Computed values

crystal  space group  functional  result
SrLaMnSbO$_6$  Pc, monoclinic  r2SCAN+U  spacing between the uppermost valence band and the next one of like spin 0.00 eV
EuIF  P4/nmm, tetragonal  r2SCAN+rVV10  spacing between the uppermost valence band and the next one of like spin 0.00 eV
K$_2$NbF$_6$  P4$_2$/mnm, tetragonal  r2SCAN  spacing between the uppermost valence band and the next one of like spin 0.00 eV
Cu$_3$Co$_9$O$_{16}$  C222, orthorhombic  r2SCAN+U  spacing between the uppermost valence band and the next one of like spin 0.00 eV
Ac2AlVO6  C2/m  r2SCAN+U  spacing between the uppermost valence band and the next one of like spin 0.00 eV
SrFeIrO$_5$  P-1, triclinic  r2SCAN+U  spacing between the uppermost valence band and the next one of like spin 0.00 eV
RbMgMnTe$_3$  P2$_1$/m, monoclinic  r2SCAN+rVV10  spacing between the uppermost valence band and the next one of like spin 0.07 eV
NiPa2O6  Pnnm  r2SCAN+U  spacing between the uppermost valence band and the next one of like spin 0.00 eV
NaReH$_2$Cl$_8$  P-1, triclinic  r2SCAN+rVV10  spacing between the uppermost valence band and the next one of like spin 0.10 eV
Cu2MnHfS4  I-42m  r2SCAN  spacing between the uppermost valence band and the next one of like spin 0.00 eV
Li$_3$CeNp$_2$S$_6$  C2/m, monoclinic  r2SCAN  spacing between the uppermost valence band and the next one of like spin 0.29 eV; splitting between the highest spin-up and highest spin-down valence states 2.23 eV
RuBr2Cl2  Cmmm  r2SCAN+rVV10  spacing between the uppermost valence band and the next one of like spin 0.27 eV
Ba$_{20}$Ga$_5$Ir$_7$O$_{44}$  Pm, monoclinic  r2SCAN  spacing between the uppermost valence band and the next one of like spin 0.00 eV
Tl2VCl4  I4/mmm  r2SCAN+U+rVV10  spacing between the uppermost valence band and the next one of like spin 0.00 eV
AgMg$_2$Nb$_2$O$_8$  P-1, triclinic  r2SCAN  spacing between the uppermost valence band and the next one of like spin 0.08 eV
Mg5CrS6  C2/m  r2SCAN  spacing between the uppermost valence band and the next one of like spin 1.15 eV
FeCm$_3$O$_6$  Cmc2$_1$, orthorhombic  r2SCAN+U  spacing between the uppermost valence band and the next one of like spin 0.00 eV
KAg$_2$(SeO$_3$)$_2$  P-1, triclinic  r2SCAN  spacing between the uppermost valence band and the next one of like spin 0.13 eV
SrMn$_6$O$_{12}$  C2/m, monoclinic  r2SCAN+U  spacing between the uppermost valence band and the next one of like spin 0.18 eV
RbLuMnTe$_3$  Cmcm, orthorhombic  r2SCAN+rVV10  spacing between the uppermost valence band and the next one of like spin 0.03 eV
C$_{22}$H$_{34}$N$_2$Ni$_2$O$_{20}$  P-1, triclinic  r2SCAN+rVV10  spacing between the uppermost valence band and the next one of like spin 0.02 eV; splitting between the highest spin-up and highest spin-down valence states 0.02 eV
FeIBr  P-1  r2SCAN+U+rVV10  spacing between the uppermost valence band and the next one of like spin 0.21 eV
TlSr2NdCu2O7  Pmm2  r2SCAN  spacing between the uppermost valence band and the next one of like spin 0.00 eV
K$_2$Np(PO$_4$)$_2$  P-3, trigonal  r2SCAN  spacing between the uppermost valence band and the next one of like spin 0.00 eV
Cu2FeI4  I-42m  r2SCAN+U+rVV10  spacing between the uppermost valence band and the next one of like spin 0.01 eV
thallium actinium uranium sulfide (TlAc2US6)  R3  r2SCAN+rVV10  spacing between the uppermost valence band and the next one of like spin 0.16 eV
NaBa$_3$IrO$_6$  R-3c, rhombohedral  r2SCAN  spacing between the uppermost valence band and the next one of like spin 0.00 eV
Na$_2$MnZr$_2$Te$_6$  C2/m, monoclinic  r2SCAN+rVV10  spacing between the uppermost valence band and the next one of like spin 0.00 eV
Cs$_4$AcO$_4$  C2/m, monoclinic  r2SCAN+rVV10  spacing between the uppermost valence band and the next one of like spin 0.00 eV
AgMgF$_4$  P2$_1$/c, monoclinic  r2SCAN  spacing between the uppermost valence band and the next one of like spin 0.00 eV
Cs$_3$Mo$_2$I$_9$  P6$_3$/mmc, hexagonal  r2SCAN+U+rVV10  spacing between the uppermost valence band and the next one of like spin 0.00 eV
Cm$_2$O$_2$(CO$_3$)  Cmcm, orthorhombic  r2SCAN  spacing between the uppermost valence band and the next one of like spin 0.00 eV